DFT results

[DFT (r2SCAN)] Pt12Cu3Al (space group P4/mmm): mean Bader charge (Pt) = -0.31 e, mean Bader charge (Cu) = 0.51 e, mean Bader charge (Al) = 2.23 e
[DFT (r2SCAN)] ordered CuGaSe1.5S0.5 (space group C2): distance to the next valence band = 0.07 eV
[DFT (r2SCAN)] TiZn2In (space group P4/mmm): electrons per atom (filled shells, In 5p) = 3.0, band centre from the Fermi level (filled shells, In 5p) = -3.37 eV
[DFT (PBEsol)] Rh2CoBi (space group I4/mmm), spins 120° spiral: mean distance to the nearest neighbour = 2.741 Å
[r²SCAN+rVV10] AmBrCl2 (space group Pm): sizes of spin moments (with spin-orbit coupling, Am) = 5.66 μB, net spin moment (with spin-orbit coupling) = 5.84 μB per formula unit
[DFT (r2SCAN)] YAgSnS4 (space group Imma): energy of formation = -1.08 eV/atom
[r²SCAN+rVV10 with HSE06 band edges] CaO2H2 (0001)/TiO2 (100) [P42/mnm] heterojunction: valence offset (film less substrate) = 2.01 eV, conduction offset (film less substrate) = 4.78 eV
[DFT (r2SCAN)] CaGe contact to AlGaN2 (000-1): interface energy = 1.27 J/m²
[hybrid DFT (HSE06)] Ba2CaAl2P4 (space group C2/m): lattice constant a = 15.65 Å, lattice constant b = 4.021 Å, lattice constant c = 7.600 Å, β of the conventional cell = 109.9 °
[HISS] Ba2MgAu (space group R3m), (11-20)-oriented surface, 19.0 Å film: work function = 2.67 eV
[DFT (r2SCAN)] CuHgSeCl (space group Pbam): distance to the next valence band = 0.03 eV
[DFT (r2SCAN)] ScIn4GaN6 (space group P3), neutral In vacancy (V_In) (site 1 of 2), 36-atom cell: net spin moment of the cell = 3 μB, largest spin moment on one atom = 0.714 μB
[DFT (r2SCAN)] Rb2ScSi4O10F (space group P21/m): electron mass (along b) = 0.50 m_e, electron mass (at 5° from [101]) = 0.51 m_e, electron mass (at 4° from [10−1]) = 0.54 m_e
[r²SCAN+rVV10] Nb2PdSe4S2 (space group C2/m): resistivity times mean free path along worst axis = 741 ×10⁻¹⁶ Ω m²
[r²SCAN+rVV10 with HSE06 band edges] Fd-3m La2Hf2O7(110) on I4/mmm Ba2ZrS4(110): valence offset (film less substrate) = -1.40 eV, conduction offset (film less substrate) = 3.14 eV
[DFT (r2SCAN)] Ag3PtF7 (space group Cm): mean Bader basin volume (Ag) = 18.6 Å³, mean Bader basin volume (Pt) = 12.3 Å³, mean Bader basin volume (F) = 13.0 Å³
[DFT (PBEsol)] Mg5SnS4Te2 (space group P3m1) (remark: without LO-TO splitting): top optical phonon = 370 cm-1
[DFT (LDA)] Hf5Mn4Ru (space group P4/mmm): density of states within about 0.2 eV of the Fermi level = 1.079 states/eV per atom, spin polarisation near the Fermi level = -4.35 %, largest spin moment on one atom = 0.178 μB
[hybrid DFT (HSE06)] Sr2CdGe2OS6 (space group P-421m): calculated band gap = 3.63 eV; vs observed: band gap 3.62 eV (tetragonal)
[r²SCAN+U] Fe2CrTi3(PO4)6 (space group P1): mean electron mass = 39.00 m_e
[DFT (r2SCAN)] La2AgAl (space group P4/mmm): plasma frequency = 3.57 eV, rms Fermi velocity = 4.04 ×10⁵ m/s, resistivity times mean free path = 18.5 ×10⁻¹⁶ Ω m², lowest plasma frequency = 3.31 eV, highest plasma frequency = 3.70 eV, resistivity times mean free path along best axis = 16.2 ×10⁻¹⁶ Ω m²
[r²SCAN+rVV10] In (110) on top of TbMg (110), fit 3: work of separation = 2.04 J/m², shortest distance across = 2.99 Å, contact potential = 0.419 eV
[r²SCAN+rVV10] Hg3(SeO4)(TeO3)2 (space group P21): energy above hull = 40 meV/atom, cohesive energy = 3.21 eV/atom, density = 7.60 g/cm³, formation energy with spin-orbit coupling = -0.795 eV/atom
[HSE06 + SOC] Sr(N3)2 (space group Fddd), electrons: Seebeck coefficient at 900 K (doping 1e+18 per cm³) = -634 μV/K, Seebeck coefficient at 900 K (doping 1e+19 per cm³) = -436 μV/K, Seebeck coefficient at 900 K (doping 1e+20 per cm³) = -244 μV/K, Seebeck coefficient at 900 K (doping 1e+21 per cm³) = -97 μV/K